First-principles data

| compound | symmetry | functional | result |
|---|---|---|---|
| SrAl$_{2}$C$_{2}$ | #164 | PET-OMat-S (machine-learned potential) | unit cell volume 71.81 Å³; number of formula units Z 1 |
| Cu$_{2}$Hg(CN)$_{4}$ | #6 | r2SCAN+rVV10 | unit cell volume 175.3 Å³; number of formula units Z 1; volume per atom 15.94 Å³ |
| WAs | I41md | PET-OMat-S (machine-learned potential) | unit cell volume 132.1 Å³; number of formula units Z 4 |
| SnSiS$_{2}$Se$_{2}$ | #5 | hybrid DFT (HSE06) | volume of the conventional unit cell (12 atoms) 336.1 Å³; volume per atom 28.01 Å³ |
| CuSn4S8 | F-43m | r2SCAN+rVV10 | conventional cell volume (Z = 4) 1137 Å³ |
| Ca2NiO3Br | P4/nmm | HSE06+D3(BJ) | volume of the conventional unit cell (Z = 2) 198.6 Å³ |
| TiMnRuSn | F-43m | DFT (PBEsol) | unit cell volume 232.2 Å³; number of atoms in the cell 16 |
| RbTlO | P4/nmm | SevenNet-l3i5+D3(BJ) (machine-learned potential) | volume of the unit cell (6 atoms) 191.4 Å³ |
| KVBr$_{5}$Cl | #44 | DFT (PBEsol) | unit cell volume (16 atoms) 484.3 Å³; volume per atom 30.27 Å³ |
| MgCd$_{3}$ZnTe$_{5}$ | #8 | SevenNet-l3i5 (machine-learned potential) | unit cell volume 691.8 Å³; number of atoms in the cell 20 |
| Zn3WO6 | R3 | r2SCAN+U | volume of the conventional unit cell (hexagonal axes, Z = 3) 322.2 Å³ |
| KLiPaS3 | P21/m | r2SCAN+rVV10 | conventional cell volume 308.6 Å³; number of formula units Z 2 |
| L10 NiPt | - | DFT (r2SCAN) | conventional cell volume 26.24 Å³; number of formula units Z 1 |
| Mn$_{2}$FePdCoNi | #107 | DFT (r2SCAN) | unit-cell volume (24 atoms) 309.0 Å³; volume per atom 12.88 Å³ |
| SmSI | #59 | r2SCAN+rVV10 | conventional cell volume (6 atoms) 214.6 Å³ |
| Cs$_{3}$RbOBr$_{2}$ | #71 | MACE-MPA-0 (machine-learned potential) | volume of the conventional unit cell 593.6 Å³; number of atoms in the cell 14 |
| MgY$_{2}$S$_{3}$ | #164 | HSE03 | volume of the unit cell 119.8 Å³; number of atoms in the cell 6; volume per atom 19.97 Å³ |
| In$_{5}$Al$_{3}$As$_{2}$Sb$_{6}$ | #6 | DFT (PBEsol) | cell volume V 491.8 Å³; number of formula units Z 1 |
| Mo$_{2}$ReB$_{3}$ | #63 | DFT (PBE) | cell volume V 247.0 Å³; number of formula units Z 4; volume per atom 10.29 Å³ |
| Y5Sc3O4 | C2 | hybrid DFT (HSE06) | conventional cell volume (24 atoms) 442.7 Å³ |
| cubic CaSiO$_{3}$ perovskite | #221 | DFT-LDA | volume of the unit cell 44.20 Å³; number of formula units Z 1; volume per atom 8.840 Å³ |
| Ba$_{3}$Pd$_{3}$Zn | #12 | DFT (r2SCAN) | volume of the unit cell 790.4 Å³; number of formula units Z 4; volume per atom 28.23 Å³ |
| cubic SrTiO$_{3}$ | - | optB88-vdW | volume of the unit cell 60.51 Å³; number of atoms in the cell 5 |
| ScWRu$_{2}$ | #123 | DFT (r2SCAN) | volume of the unit cell (4 atoms) 61.68 Å³; volume per atom 15.42 Å³ |